DFT results

Formula	Space group	Functional	Result
Sr2MgIr2 intermetallic	C2/c	r2SCAN meta-GGA	Bader partial charge averaged over Sr sites 1.29 e; Bader partial charge averaged over Mg sites 1.39 e; Bader partial charge averaged over Ir sites -1.98 e
monoclinic germanium phosphide	-	r²SCAN+rVV10	Bader partial charge averaged over Ge sites 0.50 e; Bader partial charge averaged over P sites -0.50 e
ZrTi5Ni6	Cmmm	r2SCAN meta-GGA	Bader partial charge averaged over Zr sites 1.40 e; Bader partial charge averaged over Ti sites 1.28 e; Bader partial charge averaged over Ni sites -1.30 e
C6H7N3O	C2/c	r²SCAN+rVV10	Bader partial charge averaged over C sites 0.42 e; Bader partial charge averaged over H sites 0.24 e; Bader partial charge averaged over O sites -1.26 e; Bader partial charge averaged over N sites -0.99 e